First-principles data

infinite-layer SrCuO₂ in P4/mmm, O 1s core level, reference: IrO2, in space group 136 by r2SCAN meta-GGA → core-level binding energy referenced to the Fermi level 528.15 eV, core-electron binding energy shift (ΔCEBE) -1.85 eV, core-level shift in the initial-state approximation -2.42 eV, core-level shift due to final-state effects 0.58 eV